[r2SCAN+rVV10] tetragonal CaFe₂Al₃ (P4/mmm): electronic density of states near the Fermi level (within about 0.2 eV) = 0.519 states/eV per atom, degree of spin polarisation around EF = -32.46 %, largest on-site spin moment = 2.377 Bohr magnetons
[LDA] tetragonal MoCuAl₂ (P4/mmm): ΔHf = -0.2 eV/atom
[r2SCAN] monoclinic Ni₂ZnP₂ (C2/m): worst-axis resistivity scaling figure of merit ρ0 × λ = 15.6 ×10⁻¹⁶ Ω m²
[r2SCAN] monoclinic YBi₁₅O₂₄ (Pm), (011) slab, top layer 2 O, then O and 2 O and, on the other side, top layer O, then 2 O and 3 O: average surface energy = 0.40 J m-2, average isotropic surface stress (positive = tensile) = 0.1 N/m
[r2SCAN] ZrTa2C2 (P-3m1): cell volume per atom = 14 Å³/atom
[r2SCAN+rVV10] tetragonal Sr₅Sb₂OS (P4/mmm), 121Sb Mössbauer spectrum: isomer shift at Sb nuclei (InSb standard) = 1.74 mm/s, electric quadrupole interaction parameter eQV_zz for antimony = -0.26 mm/s, electric field gradient Vzz at Sb = 0.58 ×10²¹ V/m², asymmetry parameter of the electric field gradient at Sb = 0.00
[r2SCAN] Zr2V4Ga3N3 (C2/c): C46 = 1.5 GPa
[r2SCAN+rVV10] monoclinic SnHPO₃ (Cc): convex hull distance ΔE_hull = 6 meV/atom, E_coh per atom = 4.65 eV/atom, ρ_calc = 3.94 g/cm^3, SOC-corrected formation energy = -1.661 eV/atom